When tetragonal Ag₂CdTe₄Ti [I4̄2m] is calculated with TM, the cell volume V is 505.0 Å³ and the number of formula units Z is 2.

When WC-type MoN is calculated with LDA, the cell volume is 19.48 Å³ and the number of formula units Z is 1.

When monoclinic Hf₂SSe₃ [P2₁/m] is calculated with MACE-MPA-0+D3(BJ) (machine-learned potential), the conventional cell volume is 279.5 Å³ and the number of formula units Z is 2.

We ran r2SCAN+rVV10 on hexagonal LaNiSb [P6₃/mmc] and found that its unit cell volume is 141.1 Å³ and its number of atoms in the cell is 6.

When rhombohedral AtBr₂Na [R3̄m] is calculated with r2SCAN+rVV10, the unit cell volume (hexagonal axes) is 436.0 Å³ and the number of formula units Z is 3.

We ran r²SCAN on cubic AgLaMgY [F4̄3m] and found that its unit cell volume (Z = 4) is 443.6 Å³.

We ran r2SCAN+U on CuTiO3 [Imm2] and found that its cell volume (Z = 8) is 405.6 Å³.

We ran PET-OMat-S (machine-learned potential) on monoclinic Mg₂Rb₂SnTe₄ [C2/m] and found that its volume of the conventional unit cell (Z = 2) is 673.6 Å³.